Sr3Au2Sn3Pb (space group P1, #1) (Cm order with 33% unlike pairs) was studied in r²SCAN (remark: doubtful: this method may have relaxed the cell to another structure than the given one), where its volume equals 29.7 Å³ per atom.

Li2TiCl6 (space group R-3, #148) was studied in r2SCAN+rVV10, where its electron mass (in the ab plane) equals 5.2 m_e and its electron mass (along c) equals 19 m_e.

When CaMn2O4 (Pbcm) is measured, the ordered moment is 3.6 μB (orthorhombic, for Mn, 4.2 K). Within HSEsol, marokite (CaMn2O4) is found to have a spin moment of Mn of 3.23 μB.

SrLiCuO2 (space group Imma, #74) (1 + 1 superlattice) was studied in HSE, where its density equals 4.418 g/cm³, its mean distance to the nearest neighbour equals 1.955 Å, its lattice constant a equals 5.210 Å, its lattice constant b equals 5.541 Å, its lattice constant c equals 9.898 Å and its mean distance from Cu to its 2 nearest neighbours equals 1.839 Å.

Cl on O's site in Y2MoO3(SeO3)3 (space group P-1) (site 2i at 0.21 0.17 0.95) was studied in r2SCAN with HSE06 band edges, where its emission width at 300 K (hole capture at charge 0) equals 0.60 eV.

Cmcm BaPdS2(110) on I-42d CuInTe2(103) was studied in r2SCAN+rVV10 with HSE06 band edges, where its valence offset (film less substrate) equals -0.60 eV and its conduction offset (film less substrate) equals -0.23 eV.

Y6FeSn2 (space group P-62m, #189) was studied in r²SCAN, where its mean Bader basin volume (Y) equals 20.3 Å³, its mean Bader basin volume (Fe) equals 40.8 Å³ and its mean Bader basin volume (Sn) equals 44.8 Å³.

La2Ni4Ga3Ge (space group P-4m2, #115) was studied in r²SCAN, where its unscreened plasma energy of free electrons equals 3.91 eV, its least unscreened plasma energy over polarisations equals 2.73 eV, its lowest plasmon equals 13.51 eV, its plasmonic quality −ε1/ε2 at 633 nm equals 0.38, its sunlight absorbed by an opaque piece equals 39 % and its daylight through a 10 nm film equals 32 %.

Within TASK, Mg3Zn4O7 (space group R3m, #160) (+2% biaxial strain in the (0001) plane) is found to have a calculated band gap of 2.66 eV.

Within r²SCAN, NbAl (space group P21/m) is found to have an interband ε2 (3 eV) of 21 and an interband ε2 (5 eV) of 9.4.

Within r²SCAN, ThBC (space group P4_122, #91) is found to have a permittivity at 633 nm (ε1) of 1.1 and a permittivity at 633 nm (ε2) of 12.

Within LAK, the (010) surface of Al2Te3 (space group Cc) (6.3 Å film) is found to have a surface ionization energy of 5.37 eV.